DFT results

Q: What does r2SCAN give for tetragonal OsRb<sub>3</sub>Se<sub>4</sub> [No. 139] (remark: doubtful)?
A: The unit cell volume is 524.4 Å³ and the number of formula units Z is 2.

Task: estimate the r²SCAN+rVV10 result for orthorhombic HO<sub>3</sub>U [No. 33].
Answer: unit cell volume 265.4 Å³, number of formula units Z 4 and volume per atom 13.27 Å³

Q: What does r²SCAN+U give for monoclinic Ca<sub>2</sub>O<sub>6</sub>TcV [No. 14]?
A: The cell volume is 223.8 Å³ and the number of atoms in the cell is 20.

Task: estimate the r²SCAN+rVV10 result for cubic CdGd<sub>2</sub>Se<sub>4</sub> [No. 227].
Answer: unit cell volume 1630 Å³ and number of formula units Z 8

Task: estimate the PET-OMAD-S (machine-learned potential) result for rhombohedral F<sub>6</sub>PdZn [No. 148].
Answer: volume of the conventional unit cell (hexagonal axes, Z = 3) 295.0 Å³ and volume per atom 12.29 Å³

Task: estimate the r2SCAN result for hexagonal B<sub>3</sub>Co<sub>4</sub>Ni<sub>3</sub> [No. 186].
Answer: unit cell volume (20 atoms) 179.4 Å³ and volume per atom 8.970 Å³

Task: estimate the PBEsol result for Co7Cu [C2/m].
Answer: volume of the unit cell 169.6 Å³ and number of formula units Z 2

Task: estimate the r2SCAN result for orthorhombic FeNbPtRu [No. 47].
Answer: unit cell volume (Z = 1) 58.32 Å³